compound & space group & system & functional & remark & result \\
\hline
MgMnRhPt & F-43m & - & LDA (VWN) & - & DOS within ~0.2 eV of E$_F$ 0.503 states/eV per atom; average band velocity magnitude at E$_F$ 3.140 10⁵ m/s; spin polarization near E$_F$ 39.29 %; largest single-site spin moment (m$_{max}$) 3.563 μB \\
Zr$_6$MnGe$_2$(10-10) surface & P-62m, No. 189 & Zr termination above Ge & DFT-r2SCAN & - & surface energy σ 1.72 J m-2 \\
Y$_2$SiS(101) surface & I4$_1$/amd, No. 141 & 10.1 Å film & r2SCAN+SOC & - & WF 4.05 eV \\
amorphous Si74Ba26 oxide & - & - & r2SCAN+rVV10 & a learned potential made the glass & density ρ 3.31 g cm⁻³ \\